We ran r2SCAN on tetragonal CaNi4SbP2 [P4/mmm, tetragonal] and found that its ΔE_hull is 121 meV per atom, its cohesion energy is 4.34 eV atom⁻¹, its DOS at the Fermi level is 0.65 per eV per atom, its unenhanced Sommerfeld coefficient γ is 12.32 mJ/(mol K²), its D_calc is 6.41 g/cm^3 and its spin-orbit-corrected formation energy per atom is -0.589 eV atom⁻¹.

When orthorhombic Gd2YNiPt2Sn3 [Amm2, orthorhombic] is calculated with r2SCAN, the ΔE_hull is 1 meV per atom, the cohesion energy is 5.23 eV atom⁻¹, the DOS at the Fermi level is 0.29 per eV per atom, the unenhanced Sommerfeld coefficient γ is 6.21 mJ/(mol K²), the D_calc is 10.5 g/cm^3 and the spin-orbit-corrected formation energy per atom is -1.003 eV atom⁻¹.

We ran r2SCAN on orthorhombic Sc3Pt [Pnma, orthorhombic] and found that its ΔE_hull is 22 meV per atom, its cohesion energy is 5.20 eV atom⁻¹, its DOS at the Fermi level is 1.11 per eV per atom, its unenhanced Sommerfeld coefficient γ is 10.48 mJ/(mol K²), its D_calc is 6.29 g/cm^3 and its spin-orbit-corrected formation energy per atom is -0.765 eV atom⁻¹.

When rhombohedral ZrTi2Fe9 [R-3m, rhombohedral] is calculated with r2SCAN, the ΔE_hull is 25 meV per atom, the cohesion energy is 4.89 eV atom⁻¹, the DOS at the Fermi level is 0.37 per eV per atom, the unenhanced Sommerfeld coefficient γ is 10.6 mJ/(mol K²) and the D_calc is 7.08 g/cm^3.

We ran r2SCAN on monoclinic Au3In2Ga2 [C2/m, monoclinic] and found that its ΔE_hull is 90 meV per atom, its cohesion energy is 3.14 eV atom⁻¹, its DOS at the Fermi level is 0.33 per eV per atom, its unenhanced Sommerfeld coefficient γ is 5.46 mJ/(mol K²), its D_calc is 10.94 g/cm^3 and its spin-orbit-corrected formation energy per atom is -0.191 eV atom⁻¹.

We ran r2SCAN on hcp elemental tin (Sn) and found that its ΔE_hull is 239 meV per atom, its cohesion energy is 3.02 eV atom⁻¹, its DOS at the Fermi level is 0.49 per eV per atom, its unenhanced Sommerfeld coefficient γ is 1.14 mJ/(mol K²), its D_calc is 7.30 g/cm^3 and its spin-orbit-corrected formation energy per atom is 0.245 eV atom⁻¹. In experiments on Sn (I41/amd), the cohesive energy is 301.2 kJ/mol (enthalpy of atomisation). In experiments on Sn (body-centred tetragonal, I41/amd), the density is 7.28 g/cm³. In experiments on Sn (grey, Fd-3m), the formation enthalpy is -2.09 kJ/mol (298 K, relative to white Sn). In experiments on Sn (white, I41/amd), the Sommerfeld coefficient is 1.75 mJ/(mol K²).

We ran r2SCAN on rhombohedral Ba2Au6ZnAl [R-3m, rhombohedral] and found that its ΔE_hull is 53 meV per atom, its cohesion energy is 3.58 eV atom⁻¹, its DOS at the Fermi level is 0.40 per eV per atom, its unenhanced Sommerfeld coefficient γ is 9.4 mJ/(mol K²), its D_calc is 10.57 g/cm^3 and its spin-orbit-corrected formation energy per atom is -0.610 eV atom⁻¹.

When YCu3Zn [I4mm] is calculated with r2SCAN, the ΔE_hull is 90 meV per atom, the cohesion energy is 3.63 eV atom⁻¹, the DOS at the Fermi level is 0.49 per eV per atom, the unenhanced Sommerfeld coefficient γ is 5.80 mJ/(mol K²) and the D_calc is 7.11 g/cm^3.